Simulation summary

We ran r2SCAN+rVV10 on monoclinic Y2Te3 (C2/m) (remark: without LO-TO splitting) and found that its highest optical phonon frequency at Γ is 195 cm⁻¹. When monoclinic KGdSeS (P2/m) is calculated with DFT-r2SCAN (remark: without LO-TO splitting), the highest optical phonon frequency at Γ is 242 cm⁻¹.